DFT results

Q: What does r²SCAN give for Li2Cr2O7 (C2/c)?
A: The unit cell volume (44 atoms) is 568.9 Å³.

Task: estimate the r²SCAN result for Na2SnSiO4(CO3) (P2_1/m).
Answer: conventional cell volume (Z = 2) 315.4 Å³

Q: What does PET-MAD-S 1.6 (machine-learned potential) give for ScInAl2N4 (P-4m2)?
A: The unit cell volume is 100.6 Å³, the number of formula units Z is 1 and the volume per atom is 12.57 Å³.

Q: What does r2SCAN+U give for CuFeCrO4 (P4_122)?
A: The volume of the unit cell (Z = 4) is 290.6 Å³.